Calculated properties

At the DFT-LDA level, manganese monosilicide (Pm-3m, #221) shows a volume of the unit cell of 20.86 Å³, a number of atoms in the cell of 2 and a volume per atom of 10.43 Å³.
According to rVV10, SiGe5P6 (Cm) has a volume of the unit cell (Z = 2) of 536.7 Å³.